DFT results

Sc<sub>3</sub>InGaN<sub>5</sub> (Imm2, No. 44), (001) biaxial strain, ε = -3% by DFT-r2SCAN -> electron effective mass m* 0.35 m_e
Fe<sub>3</sub>(HPO<sub>4</sub>)<sub>4</sub>·4H<sub>2</sub>O (P2<sub>1</sub>/c, No. 14) by r2SCAN+U -> elastic modulus c<sub>11</sub> 120 GPa, elastic modulus c<sub>12</sub> 39.9 GPa, elastic modulus c<sub>13</sub> 30.8 GPa, elastic modulus c<sub>22</sub> 96.5 GPa, elastic modulus c<sub>23</sub> 20.5 GPa, elastic modulus c<sub>33</sub> 102 GPa